First-principles data

formula & symmetry & case & functional & result \\
\hline
monoclinic PbTl2Fr2 & C2/c & - & DFT (r2SCAN) & g(EF) 0.25 per eV per atom \\
trigonal V2CN & P3m1 & same cell size and shape as Ta2CN & AM05 & near-Fermi-level density of states (DOS, window half-width ≈ 0.2 eV) 1.075 states/eV per atom; avg. Fermi velocity vF 1.830 10⁵ m/s; spin polarization near EF 7.58 %; highest spin moment of any atom 1.363 Bohr magnetons \\